Simulation summary

Within r2SCAN, Na2Mg(CO3)2 in R-3 (at 300 K) is found to have a 50% thermal conductivity accumulation frequency of 84 cm-1 and a 90% thermal conductivity accumulation frequency of 227 cm-1.